silver tetrafluoroaurate in C2/m, no. 12 by HSE06, on r2SCAN's cells => rate of change of the HSE06 band gap with pressure -102.7 meV per GPa
Cs2AgF5 in C2/m, no. 12 by HSE06, on r2SCAN's cells => rate of change of the HSE06 band gap with pressure 72.2 meV per GPa